First-principles data

| Crystal | Space group | System | Theory | Remark | Result | observed |
|---|---|---|---|---|---|---|
| InAgLa | P-6m2 | - | r2SCAN | - | energy above hull 21 meV/atom; cohesive energy 3.59 eV/atom; states at Fermi level 0.58 per eV per atom; unenhanced Sommerfeld coefficient 4.08 mJ/(mol K²); density 7.53 g/cm³ | - |
| Sc4HfP5 | Immm | - | r2SCAN | - | energy above hull 5 meV/atom; cohesive energy 5.60 eV/atom; states at Fermi level 0.18 per eV per atom; unenhanced Sommerfeld coefficient 4.2 mJ/(mol K²); density 4.60 g/cm³; formation energy with spin-orbit coupling -1.662 eV/atom | - |
| Co14Cr3Pr2 | R-3m | - | r2SCAN | - | energy above hull 193 meV/atom; states at Fermi level 1.06 per eV per atom; unenhanced Sommerfeld coefficient 47.7 mJ/(mol K²); density 8.18 g/cm³; net moment without 4f moments 23.41 μB per formula unit | - |
| amorphous La44Ca30Ti26 | - | - | r2SCAN | a learned potential made the glass; the alloy has partly unmixed | vibrational entropy at 300 K 5.57 k_B per atom; zero-point energy 20.0 meV/atom | - |
| Zn9AgRh2 | P4/mmm | - | r2SCAN | - | energy above hull 30 meV/atom; cohesive energy 2.50 eV/atom; states at Fermi level 0.29 per eV per atom; unenhanced Sommerfeld coefficient 8.2 mJ/(mol K²); density 8.99 g/cm³ | - |
| Co4VZr | F-43m | - | r2SCAN | - | energy above hull 89 meV/atom; cohesive energy 4.98 eV/atom; states at Fermi level 0.87 per eV per atom; unenhanced Sommerfeld coefficient 12.30 mJ/(mol K²); density 8.03 g/cm³ | - |
| Ag2Zn3Al7 | P2/m | - | r2SCAN | - | energy above hull 110 meV/atom; cohesive energy 2.85 eV/atom; states at Fermi level 0.31 per eV per atom; unenhanced Sommerfeld coefficient 8.9 mJ/(mol K²); density 4.99 g/cm³ | - |
| anti-NiAs-type NbN | - | at a pressure of 10 GPa | PBEsol | - | lowest optical phonon at the zone centre (negative if imaginary) 188.3 cm⁻¹; mean linear thermal expansion coefficient at 300 K 4.017 10⁻⁶/K; thermal expansion coefficient across the c axis at 300 K 5.346 10⁻⁶/K; thermal expansion coefficient along the c axis at 300 K 1.357 10⁻⁶/K; mean Grüneisen parameter at 300 K 1.578; heat capacity at constant pressure at 300 K 36.12 J/(mol K) | NbN (cubic, Fm-3m) at ambient pressure: linear thermal expansion coefficient = 10.1 10⁻⁶/K (293 to 1273 K); NbN (fcc, Fm-3m) at ambient pressure: linear thermal expansion coefficient = 10.1 10⁻⁶/K; NbN (phase not stated) at ambient pressure: linear thermal expansion coefficient = 10.1 10⁻⁶/K (293 to 543 K), heat capacity = 38.99 J/(mol K) (298.15 K) |
| amorphous Sb27Sn8Se65 | - | - | r2SCAN+rVV10 | a learned potential made the glass | vibrational entropy at 300 K 5.35 k_B per atom; zero-point energy 22.3 meV/atom | - |
| In8NiSc2 | P4/mmm | - | r2SCAN, quasi-harmonic to first order, at constant pressure, with the electrons' part, if any | - | heat capacity at constant pressure at 300 K by r2SCAN 278 J/(mol K) | - |
| amorphous 51.9ZrO2–32HfO2–10.5Y2O3–5.5TiO2 (mol%) | - | - | r2SCAN+rVV10 | a learned potential made the glass | vibrational entropy at 300 K 2.35 k_B per atom; zero-point energy 67.1 meV/atom | - |
| Sn4CuAu2Ni | C2/m | - | PBEsol+DMFT | - | electronic heat capacity coefficient γ 6.600 mJ/(mol K²) | - |